[r²SCAN] CuRh₃V₂ (space group P2/m): E_form = -0.29 eV atom⁻¹
[GGA-PBEsol] MoAl₂O₆ (space group P4₂/mnm), (100) surface plane, 6.7 Å thick film: surface energy = 1.23 J/m2